Simulation summary

At the r²SCAN level, BaCaH2P2O8 (space group P21/c) shows a V_zz at the Ba nucleus of -10.6 ×10²¹ V/m², an EFG asymmetry (Ba) of 0.13, a Ba quadrupolar coupling magnitude of 60.7 MHz, a Ba NQR frequency ν_NQR (highest line) of 30.4 MHz, a V_zz at the Ca nucleus of 2.30 ×10²¹ V/m² and an EFG asymmetry (Ca) of 0.74. At the r²SCAN level, CuRhMnMg (space group I-4m2) shows a V_zz at the Mg nucleus of -0.21 ×10²¹ V/m², an EFG asymmetry (Mg) of 0.00, a Mg quadrupolar coupling magnitude of 1.01 MHz, a Mg NQR frequency ν_NQR (highest line) of 0.303 MHz, a V_zz at the Mn nucleus of -1.34 ×10²¹ V/m² and an EFG asymmetry (Mn) of 0.00.